First-principles data

- Ba2AlNbO6 (Fm-3m): r²SCAN conventional cell volume 506.8 Å³, number of atoms in the cell 40
- AlCuMg2S4 (I-42m, #121): r²SCAN cell volume V (16 atoms) 326.5 Å³
- B2 MgPd: r²SCAN volume of the conventional unit cell (2 atoms) 31.40 Å³
- Cs2LiTe3 (Cmcm): PBEsol unit-cell volume (Z = 4) 1082 Å³
- Ca3STe2 (P63/mmc, #194): PBEsol+D3(BJ) cell volume (Z = 2) 327.9 Å³
- VN (P63/mmc): MS2 volume of the conventional unit cell (4 atoms) 34.33 Å³
- CdHgTe3Zn (Imm2, #44): LDA cell volume V 377.9 Å³, number of formula units Z 2
- AuZr8 (I4/mmm, #139): PBEsol conventional cell volume 384.7 Å³, number of atoms in the cell 18, volume per atom 21.37 Å³
- Ga3NSb2 (P3m1, #156): PET-MAD-S 1.6 (machine-learned potential) unit cell volume (Z = 1) 137.3 Å³
- CsCl-type MnPd: PBEsol unit-cell volume 28.37 Å³, number of formula units Z 1
- Se4Te2W3 (P-3m1, #164): LDA cell volume (Z = 1) 191.4 Å³
- AgFRaTe (P4/nmm, #129): r2SCAN+rVV10 unit cell volume (Z = 2) 206.6 Å³, volume per atom 25.83 Å³